First-principles data

## Ca3Ga4Ge2 (space group C2/m, No. 12), (201) face, top layer Ga, then GaGe
r2SCAN results
work function: 4.8 eV